Computed values

Task: estimate the r2SCAN+rVV10 result for cesium tetraiodogallate (I-4).
Answer: energy separation ΔE to the next valence band 0.05 eV

Task: estimate the r²SCAN result for InMg5 (Cm).
Answer: lightness in the CIE L*a*b* color space 96, CIELAB a* 0.00, colour coordinate b* 0.00 and CIELAB chroma 0.00

Q: What does GGA-PBEsol give for delafossite CoPdO2 (R-3m)?
A: The volume is 10.1 A^3/atom.

Task: estimate the r²SCAN result for Mn2La2Ge2C (C2/m).
Answer: d ln M/d ln V 0.82 and modulus of hydrostatic compression 80.2 GPa

Q: What does GGA-PBEsol give for GaNaSi (P63/mmc) (remark: doubtful)?
A: The relative permittivity ε_r (electronic contribution, averaged over directions) is 29.64 and the long-wavelength refractive index n_∞ averaged over polarisation directions is 5.444.

Task: estimate the r²SCAN result for TaTiGe2Sb2 (P4mm).
Answer: ρλ product along the least favorable axis 84.6 ×10⁻¹⁶ Ω m²

Q: What does r²SCAN give for Sr2LiGe3 (Fddd)?
A: The volume is 25.0 A^3/atom.

Q: What does r2SCAN+rVV10 give for BiLa2Tl3S6 (C2/m)?
A: The energy above the ground-state hull is 12 meV per atom, the cohesion energy is 4.37 eV per atom, the density is 6.36 g/cm3 and the formation enthalpy with spin-orbit coupling is -1.257 eV per atom.

Q: What does MACE-MPA-0 (machine-learned potential) give for Nb3Co2Cu (P-3m1) (-2% uniaxial strain along [11-20])?
A: The minimum optical phonon frequency ω_min at the Γ point (imaginary modes negative) is 97.81 cm-1.

Task: estimate the r²SCAN result for CuMn7O8 (P4/mmm) (remark: not the ground state).
Answer: near-Fermi-level density of states (DOS, window half-width ≈ 0.4 eV) 0.230 states/eV per atom, spin polarization around the Fermi energy 77.28 %, G_H 47.77 GPa, E_Hill 130.6 GPa, elastic modulus C11 230.9 GPa and elastic modulus C12 175.2 GPa

Task: estimate the r²SCAN result for CaAgAsO4 (Cmcm) (at 300 K).
Answer: median group velocity v_g of the heat carriers in the most thermally resistive direction 1.7 km s⁻¹ and median heat-carrier lifetime in the least thermally conductive direction 4.1 ps

Q: What does r²SCAN give for Ni8Al2Sn (C2/m)?
A: The lightness in the CIE L*a*b* color space is 81, the CIELAB a* is -1, the colour coordinate b* is 9 and the CIELAB chroma is 9.

Task: estimate the r2SCAN shifted to the HSE06 gap result for α-lithium aluminate.
Answer: E_onset (direct absorption, α = 1/μm) 8.54 eV, calculated absorption onset relative to the band gap 0.11 eV, E_onset (direct absorption, α = 10/μm) 8.80 eV, α at 589 nm (direct transitions only) 0.00 per μm and theoretical maximum power conversion efficiency of a 0.5 μm thick solar cell from direct absorption 0.0 %

Q: What does r2SCAN with HSE06 band edges give for a missing rubidium atom (v(Rb)) in RTP (rubidium titanyl phosphate) (Wyckoff site 4a, (x, y, z) = (0.11, 0.19, 0), atomic chemical potentials minimizing the defect formation energy) (remark: further charges may be stable)?
A: The E_f(q = +1, E_F = E_VBM) is 0.55 eV and the E_f(q = -1, E_F = E_VBM) is 2.84 eV.

Q: What does r²SCAN give for BiTeO4 (Cc)?
A: The bulk elastic modulus is 81 GPa.

Task: estimate the GGA-PBEsol result for a (110) surface slab of AuBa2Sb (approximately 12 Å thick, indexed in the ordered unit cell, with As on the outermost Sb sites).
Answer: avg. NN distance r_NN 3.316 Å, z_max − z_min of the atomic positions 8.406 Å and first-neighbor distance from a substitutional site to the film's host atoms 3.300 Å

Q: What does r2SCAN+rVV10 shifted to the HSE06 gap give for CeSr3S7 (Imm2)?
A: The calculated absorption onset relative to the band gap is 0.08 eV, the E_onset (direct absorption, α = 10/μm) is 2.25 eV, the α at 589 nm (direct transitions only) is 2.5 per μm and the theoretical maximum power conversion efficiency of a 0.5 μm thick solar cell from direct absorption is 20.5 %.

Q: What does r²SCAN give for Na2ScInO4 (P2/m)?
A: The minimum Sc–O interatomic distance is 2.14 Å, the minimum In–O interatomic distance is 2.19 Å and the minimum Na–O interatomic distance is 2.40 Å.

Q: What does r²SCAN give for Ga3Ca3Ge3O14 (P321)?
A: The ΔE_f is -2.28 eV per atom.

Task: estimate the r²SCAN result for Cr8FeCo2CuS16 (R3m).
Answer: average spin moment m_s per Fe site including the moments it induces 4.33 Bohr magnetons

Task: estimate the r2SCAN and r2SCAN+rVV10 result for HgCd2S3 (Cmc21) (remark: signs depend on the cell's orientation).
Answer: bare electronic contribution to r33 2.62 pm/V, bare electronic contribution to r23 -1.48 pm/V, bare electronic contribution to r42 -1.45 pm/V, bare electronic contribution to r51 -1.38 pm/V and bare electronic contribution to r13 -1.41 pm/V

Task: estimate the r²SCAN result for Al4Zn2Ti3 (C2/m).
Answer: Bader partial charge averaged over Ti sites 1.05 e, Bader partial charge averaged over Zn sites -1.59 e and Bader partial charge averaged over Al sites 0.01 e

Q: What does HSE give for the MoCaBa2O6 (100) surface (Fm-3m) (CaMoO4-terminated, with O beneath, from the bulk band edges)?
A: The E_vac − E_CBM is 2.87 eV.

Task: estimate the r2SCAN with HSE06 band edges result for nickel substituting for indium (Ni(In)) in calcium indium sulfide (Cccm).
Answer: zero-phonon energy for electron capture at a centre of charge 0 2.02 eV, relaxation energy E_rel (electron capture, initial charge 0) 0.49 eV, ⟨ħω⟩ (e⁻ capture, initial q = 0) 30 meV, lower-bound estimate of the Huang–Rhys parameter S for electron trapping in charge state 0 16.7, classical CC-diagram barrier to nonradiative electron trapping by a defect of charge 0 1.18 eV and PL peak position for radiative electron capture by the 0 charge state 1.53 eV

Task: estimate the r²SCAN result for Ba2Pt4AgGa3 (P-4m2).
Answer: Ga 4s electron count per atom (filled states) 1.4, gallium 4s band centre (filled states only, Fermi level at zero) -6.55 eV, Ga 4p electron count per atom (filled states) 2.3 and gallium 4p band centre (filled states only, Fermi level at zero) -3.30 eV

Task: estimate the r2SCAN+SOC result for AuIn2 (Fm-3m) (+1.6% uniaxial strain along [111]) (remark: doubtful).
Answer: energy difference ΔE with respect to the unstrained lattice 0.360 meV per atom

Task: estimate the SevenNet-l3i5 (machine-learned potential) result for CoOsV6 (Pm-3).
Answer: longitudinal sound velocity v_l (polycrystalline) 6.148 km s⁻¹, S-wave velocity of the polycrystalline material 2.701 km s⁻¹ and elastic Debye temperature θ_D 385.1 K

Task: estimate the r²SCAN result for NiZr3Sc3Te2 (P-62m).
Answer: g(E_F) 0.71 per eV per atom

Task: estimate the r²SCAN result for CsV5Se8 (C2/m).
Answer: minimum V–Se interatomic distance 2.45 Å and minimum Cs–Se interatomic distance 3.63 Å

Task: estimate the r2SCAN and r2SCAN+rVV10 result for Sb2Te3 (P-3m1).
Answer: ε_∞ 29.4, ionic contribution to the dielectric constant 67.7, index of refraction 5.42, birefringence Δn 1.737, sub-bandgap reflectance 0.474 and electronic polarisability 36.0 Å³ per formula unit
In experiments on Sb2Te3 (R-3m), the electronic permittivity is 51 (in the basal plane, 300 K, infrared reflectance). In experiments on Sb2Te3 (trigonal, R-3m), the refractive index is 9.

Q: What does HSE give for BiNa2CsBr6 (R3) ((0001) plane strained biaxially by +2.4%)?
A: The calculated electronic band gap is 4.37 eV.

Task: estimate the r2SCAN+rVV10 result for ZrRb2SeS2 (Cmcm).
Answer: energy separation ΔE to the next valence band 0.28 eV